Calculated properties

Compound & Symmetry & Method & Remark & Piezoelectric stress coefficient (e21) [C/m²] & Piezoelectric stress coefficient (e22) [C/m²] & Piezoelectric stress coefficient (e23) [C/m²] & Piezoelectric stress coefficient (e24) [C/m²] & Piezoelectric stress coefficient (e25) [C/m²] & Piezoelectric stress coefficient (e26) [C/m²] \\
\hline
triclinic NbP$_{2}$S$_{6}$ & P1, No. 1 & r2SCAN+rVV10 and HSE06 & signs depend on the cell's orientation & -0.03 & 0.12 & 0.04 & 0.04 & -0.06 & 0.03 \\